{"compound": "Sr₂Pd₁₅Bi₂", "space_group": "R3̄m", "method": "r2SCAN", "principal EFG component Vzz at the Sr site [×10²¹ V/m²]": 5.25, "(Vxx − Vyy)/Vzz at the Sr site": 0.00, "absolute value of the nuclear quadrupole coupling constant of strontium [MHz]": 38.7, "Sr NQR frequency ν_NQR (highest line) [MHz]": 6.45, "principal EFG component Vzz at the Bi site [×10²¹ V/m²]": -4.88, "(Vxx − Vyy)/Vzz at the Bi site": 0.00}
{"compound": "trinickel tellurate", "space_group": "P2₁/c", "method": "r2SCAN+U", "principal EFG component Vzz at the Te site [×10²¹ V/m²]": 4.73, "(Vxx − Vyy)/Vzz at the Te site": 0.63}
{"compound": "Mg₆AlBi", "space_group": "Amm2", "method": "r2SCAN", "principal EFG component Vzz at the Al site [×10²¹ V/m²]": -1.28, "(Vxx − Vyy)/Vzz at the Al site": 0.13, "absolute value of the nuclear quadrupole coupling constant of aluminum [MHz]": 4.54, "Al NQR frequency ν_NQR (highest line) [MHz]": 1.36, "principal EFG component Vzz at the Bi site [×10²¹ V/m²]": 18.1, "(Vxx − Vyy)/Vzz at the Bi site": 0.86}
{"compound": "CuIn₂AsS₂", "space_group": "I4̄m2", "method": "r2SCAN", "principal EFG component Vzz at the S site [×10²¹ V/m²]": 6.31, "(Vxx − Vyy)/Vzz at the S site": 0.82, "absolute value of the nuclear quadrupole coupling constant of sulfur [MHz]": 10.6, "S NQR frequency ν_NQR (highest line) [MHz]": 5.86}